Simulation summary

Formula & Symmetry & Method & Result \\
\hline
TlNiAtO6 & P312 & r2SCAN+U & cell volume V (Z = 1) 114.8 Å³ \\
LaSbO$_4$ & P2$_1$/c & r2SCAN+rVV10 & cell volume 348.7 Å³; number of formula units Z 4; volume per atom 14.53 Å³ \\
Pb$_2$SbTaO$_6$ & Amm2 & DFT (PBEsol) & volume of the unit cell (20 atoms) 306.9 Å³ \\
Tl2CdGeSe4 & I-42m & HSEsol & volume of the conventional unit cell (Z = 2) 424.2 Å³ \\
C$_2$Si & P3m1 & DFT (PBE) & unit-cell volume 108.0 Å³; number of atoms in the cell 12; volume per atom 8.997 Å³ \\
Li$_2$CdSiSe$_4$ & I$\bar{4}$2m & DFT (r2SCAN) & cell volume V 382.0 Å³; number of formula units Z 2 \\
Ti$_3$Sn & Pm$\bar{3}$m & DFT (PBEsol) & cell volume (Z = 1) 69.58 Å³; volume per atom 17.39 Å³ \\
Fe$_2$Mo$_3$O$_{12}$ & Imm2 & r2SCAN+U & unit cell volume (34 atoms) 850.0 Å³ \\
K2AlH5 & P4/mmm & hybrid DFT (HSE06) & unit cell volume 124.2 Å³; number of formula units Z 1 \\
Na2TiO3 & Cmc21 & DFT (r2SCAN) & unit cell volume 345.6 Å³; number of atoms in the cell 24 \\
ZrRuCo$_2$C & P4/mmm & hybrid DFT (HSE06) & volume of the conventional unit cell 58.64 Å³; number of formula units Z 1 \\
Ga2Al2PN3 & Fmm2 & DFT (PBE) & cell volume V 422.8 Å³; number of atoms in the cell 32 \\